DFT results

r²SCAN+rVV10 and r²SCAN predicts that Rb2SiS3 (C2/m) has a conduction-band Fröhlich electron–phonon coupling constant of 4.06, a binding energy of the electron polaron of 96 meV, an electron polaron effective mass of 2.9 m0, a Fröhlich polaron coupling constant for holes of 5.62 and a mean longitudinal optical phonon energy of 23 meV. r2SCAN meta-GGA gives tetragonal strontium trisulfide (P-42$_{1}$m) a conduction-band Fröhlich electron–phonon coupling constant of 2.25, a binding energy of the electron polaron of 53 meV, a Fröhlich polaron coupling constant for holes of 4.35, a binding energy of the hole polaron of 105 meV and a mean longitudinal optical phonon energy of 23 meV. r2SCAN meta-GGA predicts that Sc2In4O9 (P-3c1) has a conduction-band Fröhlich electron–phonon coupling constant of 1.24, a binding energy of the electron polaron of 94 meV, an electron polaron effective mass of 0.41 m0, a Fröhlich polaron coupling constant for holes of 2.73, a binding energy of the hole polaron of 211 meV and a polaronic hole mass of 2.7 m0. r2SCAN meta-GGA gives Sr2LaSbO6 (R-3) a conduction-band Fröhlich electron–phonon coupling constant of 2.32, a binding energy of the electron polaron of 134 meV, an electron polaron effective mass of 0.72 m0, a Fröhlich polaron coupling constant for holes of 5.89 and a mean longitudinal optical phonon energy of 56 meV. r2SCAN meta-GGA predicts that inverse spinel magnesium indium oxide (Imma) has a conduction-band Fröhlich electron–phonon coupling constant of 1.09, a binding energy of the electron polaron of 75 meV, an electron polaron effective mass of 0.30 m0, a Fröhlich polaron coupling constant for holes of 3.51 and a binding energy of the hole polaron of 249 meV. r2SCAN meta-GGA gives orthorhombic Sr$_{2}$BN$_{2}$F (Pnma) a conduction-band Fröhlich electron–phonon coupling constant of 2.23, a binding energy of the electron polaron of 114 meV, an electron polaron effective mass of 0.72 m0, a Fröhlich polaron coupling constant for holes of 3.85, a binding energy of the hole polaron of 201 meV and a polaronic hole mass of 3.6 m0. r2SCAN meta-GGA predicts that orthorhombic LiGaSiO$_{4}$ (Pna2$_{1}$) has a conduction-band Fröhlich electron–phonon coupling constant of 1.85, a binding energy of the electron polaron of 152 meV, an electron polaron effective mass of 0.69 m0 and a mean longitudinal optical phonon energy of 80 meV. r²SCAN+rVV10 and r²SCAN gives orthorhombic Ba$_{4}$TeSe$_{2}$S (Imma) a conduction-band Fröhlich electron–phonon coupling constant of 2.11, a binding energy of the electron polaron of 48 meV, an electron polaron effective mass of 0.63 m0, a Fröhlich polaron coupling constant for holes of 2.61, a binding energy of the hole polaron of 59 meV and a polaronic hole mass of 1.1 m0.